At the r²SCAN level, CuAlO2 (copper aluminum oxide) in P63/mmc shows a cell volume V of 158.4 Å³ and a number of atoms in the cell of 16.